## Al2B6P2Sb5As (#8)
PET-MAD-S 1.6 (machine-learned potential) results
volume of the conventional unit cell: 581.1 Å³
number of formula units Z: 2

## Fe3Ni2N (#12)
r2SCAN results
volume of the conventional unit cell (Z = 2): 126.7 Å³

## ZrAs2O7 (P21/c)
r2SCAN results
volume of the conventional unit cell (Z = 4): 638.8 Å³

## Rb2LiMnH6 (P-3m1)
MACE-MPA-0 (machine-learned potential) results
volume of the conventional unit cell (Z = 1): 141.1 Å³
volume per atom: 14.11 Å³

## Ni3B (Pnma)
RPBE results
volume of the conventional unit cell (16 atoms): 155.0 Å³

## Y6As5Te (#12)
r²SCAN+rVV10 results
volume of the conventional unit cell: 603.4 Å³
number of formula units Z: 2

## Hg5STe4 (#44)
PET-OMAD-S (machine-learned potential) results
volume of the conventional unit cell: 650.7 Å³
number of formula units Z: 2

## SrCaPt2Ge6 (Amm2)
r2SCAN results
volume of the conventional unit cell: 404.5 Å³
number of formula units Z: 2